Calculated properties

| formula | symmetry | functional | result |
|---|---|---|---|
| SmHS | P-6m2 | DFT (r2SCAN) | samarium 5d occupation number per atom 2.0; hydrogen 1s occupation number per atom 1.1; hydrogen 1s band centre (filled states only, valence band top at zero) -2.70 eV; sulfur 3p occupation number per atom 4.7; sulfur 3p band centre (filled states only, valence band top at zero) -2.26 eV |
| beta-Li3VO4 | - | DFT (r2SCAN) | vanadium 3d occupation number per atom 2.9; vanadium 3d band centre (filled states only, valence band top at zero) -2.63 eV; oxygen 2p occupation number per atom 5.0; oxygen 2p band centre (filled states only, valence band top at zero) -1.50 eV |
| monoclinic potassium thallium cerium chloride K2TlCeCl6 | P21/c, No. 14 | r²SCAN+U | potassium 3p occupation number per atom 6.0; potassium 3p band centre (filled states only, valence band top at zero) -13.32 eV; thallium 6s occupation number per atom 1.9; thallium 6s band centre (filled states only, valence band top at zero) -4.20 eV; thallium 6p occupation number per atom 0.7; cerium 5d occupation number per atom 1.6 |
| orthorhombic intermetallic Nb3Ni3Rh2 | Pmmm, No. 47 | DFT (r2SCAN) | niobium 4d occupation number per atom 4.2; Nb 4d-band center vs. EF (occupied states) -2.83 eV; nickel 3d occupation number per atom 8.8; Ni 3d-band center vs. EF (occupied states) -2.17 eV; rhodium 4d occupation number per atom 8.3; Rh 4d-band center vs. EF (occupied states) -3.33 eV |
| cubic rubidium lithium molybdenum fluoride Rb2LiMoF6 | Fm-3m, No. 225 | r²SCAN+U | rubidium 4p occupation number per atom 6.0; rubidium 4p band centre (filled states only, valence band top at zero) -9.30 eV; molybdenum 4d occupation number per atom 3.9; molybdenum 4d band centre (filled states only, valence band top at zero) -2.48 eV; fluorine 2p occupation number per atom 5.7; fluorine 2p band centre (filled states only, valence band top at zero) -4.00 eV |
| monoclinic intermetallic Ag2Au4In3 | C2/m, No. 12 | DFT (r2SCAN) | indium 5p occupation number per atom 2.3; In 5p-band center vs. EF (occupied states) -3.72 eV |
| rhombohedral cesium thallium chloride Cs4TlCl6 | R-3, No. 148 | r²SCAN+rVV10 | cesium 5p occupation number per atom 6.0; cesium 5p band centre (filled states only, valence band top at zero) -7.17 eV; thallium 6s occupation number per atom 1.5; thallium 6s band centre (filled states only, valence band top at zero) -4.46 eV; thallium 6p occupation number per atom 1.1; chlorine 3p occupation number per atom 5.7 |
| tetragonal intermetallic Ba2ScAg3Bi4 | P-4m2, No. 115 | r²SCAN+rVV10 | barium 5p occupation number per atom 6.0; Ba 5p-band center vs. EF (occupied states) -14.60 eV; scandium 3d occupation number per atom 1.8; Sc 3d-band center vs. EF (occupied states) -2.01 eV; silver 4d occupation number per atom 9.8; Ag 4d-band center vs. EF (occupied states) -5.38 eV |
| triclinic KCu2TeCl8 | P-1, No. 2 | r²SCAN+U+rVV10 | tellurium 5p occupation number per atom 2.6; chlorine 3p occupation number per atom 5.5; chlorine 3p band centre (filled states only, valence band top at zero) -2.78 eV |
| triclinic C18H9F4N3O4 | P-1, No. 2 | r²SCAN+rVV10 | nitrogen 2p occupation number per atom 2.9; nitrogen 2p band centre (filled states only, valence band top at zero) -5.30 eV; fluorine 2p occupation number per atom 5.2; fluorine 2p band centre (filled states only, valence band top at zero) -6.09 eV |
| orthorhombic intermetallic ZrNb5 | Cmmm, No. 65 | DFT (r2SCAN) | zirconium 4d occupation number per atom 3.0; Zr 4d-band center vs. EF (occupied states) -1.53 eV; niobium 4d occupation number per atom 4.3; Nb 4d-band center vs. EF (occupied states) -1.63 eV |
| AgGaTe3 | C2/c | r²SCAN+rVV10 | silver 4d occupation number per atom 9.9; silver 4d band centre (filled states only, valence band top at zero) -4.32 eV; gallium 4s occupation number per atom 1.2; gallium 4s band centre (filled states only, valence band top at zero) -7.06 eV; gallium 4p occupation number per atom 1.8; tellurium 5s occupation number per atom 1.8 |